First-principles data

Q: What does r2SCAN+rVV10 give for the (100) surface of CdAs2 (I4122) (ending in half a plane of Cd over As, from the bulk band edges)?
A: The surface EA is 3.9 eV.

Task: estimate the r2SCAN result for the (11-20) surface of CaLaPTe (R3m) (10.8 Å film).
Answer: surface EA 3.0 eV

Q: What does r2SCAN give for a (20-1)-oriented surface of In₂Cu₂SeS₃ (C2, #5) (top layer S, then In, from the bulk band edges)?
A: The surface EA is 5.1 eV.

Q: What does PBEsol give for a (010)-oriented surface of HfBa₂OS₃ (Immm, #71) (10.0 Å thick film)?
A: The surface EA is 2.7 eV.

Q: What does r2SCAN give for a (010) surface slab of thallium fluoride (t ≈ 9 Å, outermost Tl atoms replaced with In)?
A: The EA is 3.1 eV.

Task: estimate the r2SCAN result for a (311)-oriented surface of PtErSb (F-43m, #216) (top layer Pt, then Sb, from the bulk band edges) (remark: 4f levels left out).
Answer: surface EA 4.1 eV

Q: What does HSE06 give for a (001)-oriented surface of YAgC₂O₆ (C2/c, #15) (top layer O, then O and CO, from the bulk band edges)?
A: The surface EA is 3.1 eV.

Q: What does r2SCAN give for a (101)-oriented surface of Ruddlesden–Popper Ti₃La₂Li₂O₁₀ (top layer Li, then O, from the bulk band edges)?
A: The surface EA is 3.8 eV.

Task: estimate the HSE06 result for a (110)-oriented surface of barium molybdate (I4₁/amd, #141) (top layer 2 O, then BaMo, from the bulk band edges).
Answer: surface EA 3.1 eV

Q: What does MS-B86bl give for a (110)-oriented surface of ordered Hg₀.₅Zn₀.₅Te (I-42d, #122) (6.7 Å thick film)?
A: The surface EA is 3.7 eV.

Q: What does r2SCAN give for a (110)-oriented surface of Th3P4-type hafnium(IV) nitride (top layer a half-occupied layer of Hf, then HfN, from the bulk band edges)?
A: The surface EA is 1.9 eV.

Q: What does HSE06 give for a (11-20)-oriented surface of MnNa₆O₄ (P6₃mc, #186) (top layer Na (out of NaO), then O (out of NaO) and Na, from the bulk band edges)?
A: The surface EA is 0.4 eV.